Simulation summary

crystal & symmetry & method & effective static dielectric constant seen by a point charge \\
\hline
monoclinic MoYN3 & C2/c & r2SCAN & 17.4 \\